{"compound": "SrCu2GeP", "space_group": "I4mm, No. 107", "method": "DFT-r2SCAN", "unscreened plasma energy of the conduction electrons [eV]": 4.51, "unscreened plasma energy (minimum over polarisation directions) [eV]": 3.90, "energy of the lowest-lying plasmon [eV]": 1.33, "transparency bandwidth above the plasmon resonance [eV]": 0.00, "absorptance averaged over the solar spectrum in the opaque limit [%]": 52, "T_vis of a 10 nm film [%]": 36}
{"compound": "La2RuPt3Ge4 (lanthanum ruthenium platinum germanide)", "space_group": "P-4m2, No. 115", "method": "DFT-r2SCAN", "unscreened plasma energy of the conduction electrons [eV]": 3.76, "unscreened plasma energy (minimum over polarisation directions) [eV]": 1.45, "energy of the lowest-lying plasmon [eV]": 13.89, "absorptance averaged over the solar spectrum in the opaque limit [%]": 45, "T_vis of a 10 nm film [%]": 27, "spectral width of the hyperbolic regime [eV]": 0.00}
{"compound": "WCo3 intermetallic", "space_group": "P-6m2, No. 187", "method": "DFT-r2SCAN", "unscreened plasma energy of the conduction electrons [eV]": 4.88, "unscreened plasma energy (minimum over polarisation directions) [eV]": 1.87, "energy of the lowest-lying plasmon [eV]": 15.08, "localized surface plasmon resonance quality factor −ε_1/ε_2 at 633 nm": 0.39, "absorptance averaged over the solar spectrum in the opaque limit [%]": 31, "T_vis of a 10 nm film [%]": 12}
{"compound": "Zr3AuP (zirconium gold phosphide)", "space_group": "Cmcm, No. 63", "method": "DFT-r2SCAN", "unscreened plasma energy of the conduction electrons [eV]": 2.99, "unscreened plasma energy (minimum over polarisation directions) [eV]": 2.30, "energy of the lowest-lying plasmon [eV]": 16.39, "localized surface plasmon resonance quality factor −ε_1/ε_2 at 633 nm": 0.33, "absorptance averaged over the solar spectrum in the opaque limit [%]": 44, "T_vis of a 10 nm film [%]": 31}
{"compound": "ZrVCo intermetallic", "space_group": "Imma, No. 74", "method": "DFT-r2SCAN", "unscreened plasma energy of the conduction electrons [eV]": 3.58, "unscreened plasma energy (minimum over polarisation directions) [eV]": 3.45, "energy of the lowest-lying plasmon [eV]": 9.40, "localized surface plasmon resonance quality factor −ε_1/ε_2 at 633 nm": 0.08, "absorptance averaged over the solar spectrum in the opaque limit [%]": 38, "T_vis of a 10 nm film [%]": 15}
{"compound": "MgHf5Zn6", "space_group": "Immm", "method": "DFT-r2SCAN", "unscreened plasma energy of the conduction electrons [eV]": 2.70, "unscreened plasma energy (minimum over polarisation directions) [eV]": 2.01, "energy of the lowest-lying plasmon [eV]": 15.22, "absorptance averaged over the solar spectrum in the opaque limit [%]": 44, "T_vis of a 10 nm film [%]": 20, "spectral width of the hyperbolic regime [eV]": 0.00}
{"compound": "SrMgAu2Ge (strontium magnesium gold germanide)", "space_group": "Imm2, No. 44", "method": "DFT-r2SCAN", "unscreened plasma energy of the conduction electrons [eV]": 5.15, "unscreened plasma energy (minimum over polarisation directions) [eV]": 3.57, "energy of the lowest-lying plasmon [eV]": 12.20, "localized surface plasmon resonance quality factor −ε_1/ε_2 at 633 nm": 0.28, "absorptance averaged over the solar spectrum in the opaque limit [%]": 41}
{"compound": "TiCoRhAl intermetallic", "space_group": "F-43m, No. 216", "method": "DFT-r2SCAN", "unscreened plasma energy of the conduction electrons [eV]": 3.17, "energy of the lowest-lying plasmon [eV]": 17.13, "absorptance averaged over the solar spectrum in the opaque limit [%]": 51, "T_vis of a 10 nm film [%]": 20, "mean interband ε″ (800–2500 nm)": 19}
{"compound": "Sc2Pd3Ga", "space_group": "P-3m1", "method": "DFT-r2SCAN", "unscreened plasma energy of the conduction electrons [eV]": 4.37, "unscreened plasma energy (minimum over polarisation directions) [eV]": 4.21, "energy of the lowest-lying plasmon [eV]": 12.31, "localized surface plasmon resonance quality factor −ε_1/ε_2 at 633 nm": 0.81, "absorptance averaged over the solar spectrum in the opaque limit [%]": 39, "T_vis of a 10 nm film [%]": 54}
{"compound": "MgIn5 intermetallic", "space_group": "P4/mmm, No. 123", "method": "DFT-r2SCAN", "unscreened plasma energy of the conduction electrons [eV]": 8.46, "unscreened plasma energy (minimum over polarisation directions) [eV]": 7.92, "energy of the lowest-lying plasmon [eV]": 11.17, "localized surface plasmon resonance quality factor −ε_1/ε_2 at 633 nm": 2.6, "absorptance averaged over the solar spectrum in the opaque limit [%]": 10, "T_vis of a 10 nm film [%]": 14}
{"compound": "La2Au3Zn4In intermetallic", "space_group": "P-4m2, No. 115", "method": "DFT-r2SCAN", "unscreened plasma energy of the conduction electrons [eV]": 4.68, "unscreened plasma energy (minimum over polarisation directions) [eV]": 3.18, "energy of the lowest-lying plasmon [eV]": 11.49, "localized surface plasmon resonance quality factor −ε_1/ε_2 at 633 nm": 0.57, "absorptance averaged over the solar spectrum in the opaque limit [%]": 35, "T_vis of a 10 nm film [%]": 34}
{"compound": "Pd4Cu5", "space_group": "I4/mmm", "method": "DFT-r2SCAN", "unscreened plasma energy of the conduction electrons [eV]": 6.02, "unscreened plasma energy (minimum over polarisation directions) [eV]": 5.88, "localized surface plasmon resonance quality factor −ε_1/ε_2 at 633 nm": 0.66, "absorptance averaged over the solar spectrum in the opaque limit [%]": 33, "T_vis of a 10 nm film [%]": 30, "spectral width of the hyperbolic regime [eV]": 0.00}
{"compound": "Pd2Cu3Ga8 intermetallic", "space_group": "Cmmm, No. 65", "method": "DFT-r2SCAN", "unscreened plasma energy of the conduction electrons [eV]": 6.66, "unscreened plasma energy (minimum over polarisation directions) [eV]": 5.81, "energy of the lowest-lying plasmon [eV]": 14.73, "localized surface plasmon resonance quality factor −ε_1/ε_2 at 633 nm": 0.43, "absorptance averaged over the solar spectrum in the opaque limit [%]": 26, "T_vis of a 10 nm film [%]": 17}
{"compound": "TiFePdGa intermetallic", "space_group": "F-43m, No. 216", "method": "DFT-r2SCAN", "unscreened plasma energy of the conduction electrons [eV]": 3.08, "energy of the lowest-lying plasmon [eV]": 14.69, "absorptance averaged over the solar spectrum in the opaque limit [%]": 45, "T_vis of a 10 nm film [%]": 20, "mean interband ε″ (800–2500 nm)": 37}
{"compound": "SrAgAu2Ga intermetallic", "space_group": "I-4m2, No. 119", "method": "DFT-r2SCAN", "unscreened plasma energy of the conduction electrons [eV]": 5.26, "unscreened plasma energy (minimum over polarisation directions) [eV]": 4.55, "energy of the lowest-lying plasmon [eV]": 9.60, "localized surface plasmon resonance quality factor −ε_1/ε_2 at 633 nm": 1.2, "absorptance averaged over the solar spectrum in the opaque limit [%]": 30, "T_vis of a 10 nm film [%]": 34}
{"compound": "ScZr7 intermetallic", "space_group": "Fm-3m, No. 225", "method": "DFT-r2SCAN", "unscreened plasma energy of the conduction electrons [eV]": 5.25, "energy of the lowest-lying plasmon [eV]": 7.80, "localized surface plasmon resonance quality factor −ε_1/ε_2 at 633 nm": 0.29, "absorptance averaged over the solar spectrum in the opaque limit [%]": 36, "T_vis of a 10 nm film [%]": 26, "mean interband ε″ (800–2500 nm)": 36}